DFT results

Ba₃In(BO₃)₃ [R3̄, No. 148], electrons as charge carriers by HSE06 + spin-orbit coupling → thermoelectric power (TEP) at 900 K with doping of 1e+18 per cubic centimetre -575 μV K⁻¹, thermoelectric power (TEP) at 900 K with doping of 1e+19 per cubic centimetre -378 μV K⁻¹, thermoelectric power (TEP) at 900 K with doping of 1e+20 per cubic centimetre -189 μV K⁻¹, thermoelectric power (TEP) at 900 K with doping of 1e+21 per cubic centimetre -31 μV K⁻¹
ScAuGe [P6₃mc, No. 186], hole-type charge carriers by r²SCAN + spin-orbit coupling (remark: The undoped crystal's own electrons and holes change the coefficient by 10 μV/K or more up to 10²⁰ per cm³ at 300 K, up to 10²⁰ at 600 K and up to 10²⁰ at 900 K, and the second set's often at heavier doping and lower temperature too. Those values, of which some even have their sign reversed, hang on the overlap, and on giving electrons and holes the same relaxation time. r2SCAN can close a real gap. HSE06 gives these bands no gap) → thermoelectric power (TEP) at 900 K with doping of 1e+18 per cubic centimetre 13 μV K⁻¹, thermoelectric power (TEP) at 900 K with doping of 1e+19 per cubic centimetre 13 μV K⁻¹, thermoelectric power (TEP) at 900 K with doping of 1e+20 per cubic centimetre 18 μV K⁻¹, thermoelectric power (TEP) at 900 K with doping of 1e+21 per cubic centimetre 49 μV K⁻¹
Sr₃Sc₄O₉ [R3, No. 146], electrons as charge carriers by r²SCAN + spin-orbit coupling → thermoelectric power (TEP) at 900 K with doping of 1e+18 per cubic centimetre -774 μV K⁻¹, thermoelectric power (TEP) at 900 K with doping of 1e+19 per cubic centimetre -576 μV K⁻¹, thermoelectric power (TEP) at 900 K with doping of 1e+20 per cubic centimetre -377 μV K⁻¹, thermoelectric power (TEP) at 900 K with doping of 1e+21 per cubic centimetre -176 μV K⁻¹
BaMgPF [P4/nmm, No. 129], electrons as charge carriers by HSE06 + spin-orbit coupling → thermoelectric power (TEP) at 900 K with doping of 1e+18 per cubic centimetre -568 μV K⁻¹, thermoelectric power (TEP) at 900 K with doping of 1e+19 per cubic centimetre -371 μV K⁻¹, thermoelectric power (TEP) at 900 K with doping of 1e+20 per cubic centimetre -188 μV K⁻¹, thermoelectric power (TEP) at 900 K with doping of 1e+21 per cubic centimetre -72 μV K⁻¹
vanadia (V₂O₅) [C2/m, No. 12], electrons as charge carriers by r²SCAN + spin-orbit coupling → thermoelectric power (TEP) at 900 K with doping of 1e+18 per cubic centimetre -772 μV K⁻¹, thermoelectric power (TEP) at 900 K with doping of 1e+19 per cubic centimetre -574 μV K⁻¹, thermoelectric power (TEP) at 900 K with doping of 1e+20 per cubic centimetre -376 μV K⁻¹, thermoelectric power (TEP) at 900 K with doping of 1e+21 per cubic centimetre -184 μV K⁻¹
BaYAuSe3 [Cmcm], electrons by HSE06 + spin-orbit coupling → thermoelectric power (TEP) at 900 K with doping of 1e+18 per cubic centimetre -640 μV K⁻¹, thermoelectric power (TEP) at 900 K with doping of 1e+19 per cubic centimetre -442 μV K⁻¹, thermoelectric power (TEP) at 900 K with doping of 1e+20 per cubic centimetre -250 μV K⁻¹, thermoelectric power (TEP) at 900 K with doping of 1e+21 per cubic centimetre -89 μV K⁻¹
Ba₂Ti₆O₁₁N₂ [Cm, No. 8], electrons as charge carriers by r²SCAN + spin-orbit coupling → thermoelectric power (TEP) at 900 K with doping of 1e+18 per cubic centimetre -781 μV K⁻¹, thermoelectric power (TEP) at 900 K with doping of 1e+19 per cubic centimetre -583 μV K⁻¹, thermoelectric power (TEP) at 900 K with doping of 1e+20 per cubic centimetre -385 μV K⁻¹, thermoelectric power (TEP) at 900 K with doping of 1e+21 per cubic centimetre -193 μV K⁻¹
strontium hexahydroxozincate (Sr₂Zn(OH)₆) [P2₁/c, No. 14], electrons as charge carriers by HSE06 + spin-orbit coupling → thermoelectric power (TEP) at 900 K with doping of 1e+18 per cubic centimetre -521 μV K⁻¹, thermoelectric power (TEP) at 900 K with doping of 1e+19 per cubic centimetre -324 μV K⁻¹, thermoelectric power (TEP) at 900 K with doping of 1e+20 per cubic centimetre -145 μV K⁻¹
ZnPdPt₂O₆ [Cmmm, No. 65], hole-type charge carriers by r²SCAN + spin-orbit coupling (remark: The undoped crystal's own electrons and holes change the coefficient by 10 μV/K or more up to 10¹⁹ per cm³ at 900 K, and the second set's often at heavier doping and lower temperature too. Those values hang on the gap, and on giving electrons and holes the same relaxation time. r2SCAN usually makes a gap too narrow. HSE06 gives these bands a gap of 2.18 eV) → thermoelectric power (TEP) at 900 K with doping of 1e+18 per cubic centimetre 402 μV K⁻¹, thermoelectric power (TEP) at 900 K with doping of 1e+19 per cubic centimetre 539 μV K⁻¹, thermoelectric power (TEP) at 900 K with doping of 1e+20 per cubic centimetre 357 μV K⁻¹, thermoelectric power (TEP) at 900 K with doping of 1e+21 per cubic centimetre 154 μV K⁻¹
PtSe [P42/mmc], holes by r²SCAN + spin-orbit coupling (remark: The undoped crystal's own electrons and holes change the coefficient by 10 μV/K or more up to 10¹⁸ per cm³ at 300 K, up to 10¹⁹ at 600 K and up to 10²⁰ at 900 K, and the second set's often at heavier doping and lower temperature too. Those values hang on the gap, and on giving electrons and holes the same relaxation time. r2SCAN usually makes a gap too narrow. HSE06 gives these bands a gap of 1.07 eV) → thermoelectric power (TEP) at 900 K with doping of 1e+18 per cubic centimetre 31 μV K⁻¹, thermoelectric power (TEP) at 900 K with doping of 1e+19 per cubic centimetre 63 μV K⁻¹, thermoelectric power (TEP) at 900 K with doping of 1e+20 per cubic centimetre 264 μV K⁻¹, thermoelectric power (TEP) at 900 K with doping of 1e+21 per cubic centimetre 204 μV K⁻¹
platinum(IV) sulfide (PtS₂) [R3̄m, No. 166], electrons as charge carriers by HSE06 + spin-orbit coupling → thermoelectric power (TEP) at 900 K with doping of 1e+18 per cubic centimetre -749 μV K⁻¹, thermoelectric power (TEP) at 900 K with doping of 1e+19 per cubic centimetre -551 μV K⁻¹, thermoelectric power (TEP) at 900 K with doping of 1e+20 per cubic centimetre -357 μV K⁻¹, thermoelectric power (TEP) at 900 K with doping of 1e+21 per cubic centimetre -186 μV K⁻¹
barium fluorogermanate (BaGeF₆) [R3̄m, No. 166], electrons as charge carriers by r²SCAN + spin-orbit coupling → thermoelectric power (TEP) at 900 K with doping of 1e+18 per cubic centimetre -573 μV K⁻¹, thermoelectric power (TEP) at 900 K with doping of 1e+19 per cubic centimetre -376 μV K⁻¹, thermoelectric power (TEP) at 900 K with doping of 1e+20 per cubic centimetre -188 μV K⁻¹, thermoelectric power (TEP) at 900 K with doping of 1e+21 per cubic centimetre -55 μV K⁻¹
rock-salt sodium fluoride, hole-type charge carriers by r²SCAN + spin-orbit coupling (remark: The holes are so heavy that they may hop rather than move in bands, which the calculation assumes) → thermoelectric power (TEP) at 900 K with doping of 1e+18 per cubic centimetre 975 μV K⁻¹, thermoelectric power (TEP) at 900 K with doping of 1e+19 per cubic centimetre 777 μV K⁻¹, thermoelectric power (TEP) at 900 K with doping of 1e+20 per cubic centimetre 579 μV K⁻¹, thermoelectric power (TEP) at 900 K with doping of 1e+21 per cubic centimetre 382 μV K⁻¹
SrZrGe₂O₇ [C2, No. 5], electrons as charge carriers by HSE06 + spin-orbit coupling → thermoelectric power (TEP) at 900 K with doping of 1e+18 per cubic centimetre -545 μV K⁻¹, thermoelectric power (TEP) at 900 K with doping of 1e+19 per cubic centimetre -348 μV K⁻¹, thermoelectric power (TEP) at 900 K with doping of 1e+20 per cubic centimetre -166 μV K⁻¹, thermoelectric power (TEP) at 900 K with doping of 1e+21 per cubic centimetre -54 μV K⁻¹
Na₃P₃O₆N₃H₃·H₂O [C2, No. 5], electrons as charge carriers by HSE06 + spin-orbit coupling → thermoelectric power (TEP) at 900 K with doping of 1e+18 per cubic centimetre -554 μV K⁻¹, thermoelectric power (TEP) at 900 K with doping of 1e+19 per cubic centimetre -357 μV K⁻¹, thermoelectric power (TEP) at 900 K with doping of 1e+20 per cubic centimetre -172 μV K⁻¹
Sc₂P₃N₇ [P4̄2₁m, No. 113], electrons as charge carriers by HSE06 + spin-orbit coupling → thermoelectric power (TEP) at 900 K with doping of 1e+18 per cubic centimetre -640 μV K⁻¹, thermoelectric power (TEP) at 900 K with doping of 1e+19 per cubic centimetre -442 μV K⁻¹, thermoelectric power (TEP) at 900 K with doping of 1e+20 per cubic centimetre -249 μV K⁻¹, thermoelectric power (TEP) at 900 K with doping of 1e+21 per cubic centimetre -87 μV K⁻¹
Nd₂Ti₂O₅S₂ [I4/mmm, No. 139], electrons as charge carriers by r²SCAN + spin-orbit coupling (remark: The undoped crystal's own electrons and holes change the coefficient by 10 μV/K or more up to 10¹⁸ per cm³ at 900 K, and the second set's often at heavier doping and lower temperature too. Those values hang on the gap, and on giving electrons and holes the same relaxation time. r2SCAN usually makes a gap too narrow. In the DFT code and without spin-orbit coupling, HSE06 gives these bands a gap of 2.02 eV) → thermoelectric power (TEP) at 900 K with doping of 1e+18 per cubic centimetre -624 μV K⁻¹, thermoelectric power (TEP) at 900 K with doping of 1e+19 per cubic centimetre -473 μV K⁻¹, thermoelectric power (TEP) at 900 K with doping of 1e+20 per cubic centimetre -276 μV K⁻¹, thermoelectric power (TEP) at 900 K with doping of 1e+21 per cubic centimetre -91 μV K⁻¹
SrGe6N8 [Imm2], electrons by r²SCAN + spin-orbit coupling → thermoelectric power (TEP) at 900 K with doping of 1e+18 per cubic centimetre -719 μV K⁻¹, thermoelectric power (TEP) at 900 K with doping of 1e+19 per cubic centimetre -521 μV K⁻¹, thermoelectric power (TEP) at 900 K with doping of 1e+20 per cubic centimetre -324 μV K⁻¹, thermoelectric power (TEP) at 900 K with doping of 1e+21 per cubic centimetre -138 μV K⁻¹
BaAlH₅ [Pna2₁, No. 33], electrons as charge carriers by r²SCAN + spin-orbit coupling → thermoelectric power (TEP) at 900 K with doping of 1e+18 per cubic centimetre -768 μV K⁻¹, thermoelectric power (TEP) at 900 K with doping of 1e+19 per cubic centimetre -570 μV K⁻¹, thermoelectric power (TEP) at 900 K with doping of 1e+20 per cubic centimetre -372 μV K⁻¹, thermoelectric power (TEP) at 900 K with doping of 1e+21 per cubic centimetre -178 μV K⁻¹
HgCd₂Te₃ [Cmc2₁, No. 36], electrons as charge carriers by HSE06 + spin-orbit coupling → thermoelectric power (TEP) at 900 K with doping of 1e+18 per cubic centimetre -308 μV K⁻¹, thermoelectric power (TEP) at 900 K with doping of 1e+19 per cubic centimetre -142 μV K⁻¹
Ag₃MoO₃F₃ [R3, No. 146], electrons as charge carriers by r²SCAN + spin-orbit coupling → thermoelectric power (TEP) at 900 K with doping of 1e+18 per cubic centimetre -708 μV K⁻¹, thermoelectric power (TEP) at 900 K with doping of 1e+19 per cubic centimetre -510 μV K⁻¹, thermoelectric power (TEP) at 900 K with doping of 1e+20 per cubic centimetre -312 μV K⁻¹, thermoelectric power (TEP) at 900 K with doping of 1e+21 per cubic centimetre -118 μV K⁻¹
CsCu₂ICl₂ [P2₁/m, No. 11], hole-type charge carriers by r²SCAN + spin-orbit coupling → thermoelectric power (TEP) at 900 K with doping of 1e+18 per cubic centimetre 786 μV K⁻¹, thermoelectric power (TEP) at 900 K with doping of 1e+19 per cubic centimetre 588 μV K⁻¹, thermoelectric power (TEP) at 900 K with doping of 1e+20 per cubic centimetre 390 μV K⁻¹, thermoelectric power (TEP) at 900 K with doping of 1e+21 per cubic centimetre 196 μV K⁻¹
Ba₅SrS₆ [C2/m, No. 12], electrons as charge carriers by HSE06 + spin-orbit coupling → thermoelectric power (TEP) at 900 K with doping of 1e+18 per cubic centimetre -640 μV K⁻¹, thermoelectric power (TEP) at 900 K with doping of 1e+19 per cubic centimetre -442 μV K⁻¹, thermoelectric power (TEP) at 900 K with doping of 1e+20 per cubic centimetre -248 μV K⁻¹, thermoelectric power (TEP) at 900 K with doping of 1e+21 per cubic centimetre -86 μV K⁻¹
Mg₄B₆O₁₂S [I4̄3m, No. 217], electrons as charge carriers by r²SCAN + spin-orbit coupling → thermoelectric power (TEP) at 900 K with doping of 1e+18 per cubic centimetre -550 μV K⁻¹, thermoelectric power (TEP) at 900 K with doping of 1e+19 per cubic centimetre -353 μV K⁻¹, thermoelectric power (TEP) at 900 K with doping of 1e+20 per cubic centimetre -169 μV K⁻¹